formula & symmetry & theory & remark & result \\
\hline
CGeSi$_2$ & Fmm2 & LDA & - & theoretical band gap 0.00 eV \\
Cl$_7$K$_3$Sr$_2$ & I4/mmm & r2SCAN+rVV10 & - & energy above hull 136 meV/atom; cohesive energy 3.80 eV/atom; density 2.16 g/cm³ \\
tetragonal lead titanate (100) covered by cubic iron(100) & - & r2SCAN+rVV10 with HSE06 band edges & this method failed a lab check: a barrier's change between two metals on one substrate & electron barrier 1.01 eV; hole barrier 1.84 eV \\
Ga$_3$I$_4$Li & I4/mmm & r2SCAN+rVV10 shifted to the HSE06 gap & - & theoretical onset above band gap 0.22 eV; onset of direct absorption at 10 per μm 2.61 eV; direct absorption at 589 nm 1.9 per μm; efficiency of an ideal solar cell 0.5 μm thick by direct absorption 22.9 % \\